compound  space group  theory  divalent-to-trivalent valence transition energy [eV per ion]  relative volume decrease for the 2+ → 3+ valence transition [%]
Eu2TiO4  I4/mmm  r²SCAN+U  1.54  2.8